Simulation summary

monoclinic mercury bismuth arsenide HgBiAs (#12)
functional: r2SCAN+rVV10
calculated energy gap: 0.00 eV